Computed values

Task: estimate the r2SCAN result for YMgZn [P63/mmc].
Answer: resistivity × MFP, worst axis 15.9 ×10⁻¹⁶ Ω m²

Q: What does r²SCAN+rVV10 give for K8CaPo6 [I-42m]?
A: The resistivity × MFP, worst axis is 519 ×10⁻¹⁶ Ω m².

Q: What does r2SCAN give for GdIn [P4/mmm]?
A: The resistivity × MFP, worst axis is 42.3 ×10⁻¹⁶ Ω m².

Q: What does r2SCAN give for LaScPd5Si2 [P4/mmm]?
A: The resistivity × MFP, worst axis is 26.5 ×10⁻¹⁶ Ω m².

Task: estimate the r²SCAN+rVV10 result for BaSr2Zn2Ga2 [R-3m].
Answer: resistivity × MFP, worst axis 46.4 ×10⁻¹⁶ Ω m² and degree of transport spin polarisation 7 %

Q: What does r2SCAN give for Ca3Ni2 [Cmmm]?
A: The resistivity × MFP, worst axis is 41.0 ×10⁻¹⁶ Ω m².

Task: estimate the r2SCAN result for Mg3Rh2Ga2 [R-3m].
Answer: resistivity × MFP, worst axis 23.4 ×10⁻¹⁶ Ω m²

Task: estimate the r2SCAN result for MgAg8Sn2 [Immm].
Answer: resistivity × MFP, worst axis 14.5 ×10⁻¹⁶ Ω m²

Task: estimate the r2SCAN result for SrPt2Sn2 [P21/m].
Answer: resistivity × MFP, worst axis 40.1 ×10⁻¹⁶ Ω m²

Q: What does r2SCAN give for NiAgZn4 [C2/m]?
A: The resistivity × MFP, worst axis is 11.8 ×10⁻¹⁶ Ω m².

Q: What does r2SCAN give for Ca2PdSn [Amm2]?
A: The resistivity × MFP, worst axis is 36.0 ×10⁻¹⁶ Ω m².

Q: What does r2SCAN give for Hf2ZrNiRh2Al3 [Amm2]?
A: The resistivity × MFP, worst axis is 47.2 ×10⁻¹⁶ Ω m².

Q: What does r2SCAN give for Sc5ZrN6 [C2/m]?
A: The resistivity × MFP, worst axis is 23.0 ×10⁻¹⁶ Ω m².

Task: estimate the r2SCAN result for ScRuCu2 [P4/mmm].
Answer: resistivity × MFP, worst axis 14.4 ×10⁻¹⁶ Ω m² and degree of transport spin polarisation -8 %

Task: estimate the r2SCAN result for Fe3Co [P4/nmm].
Answer: resistivity × MFP, worst axis 12.3 ×10⁻¹⁶ Ω m² and degree of transport spin polarisation 72 %

Task: estimate the r2SCAN result for LaMgNi2 [Pnma].
Answer: resistivity × MFP, worst axis 25.2 ×10⁻¹⁶ Ω m²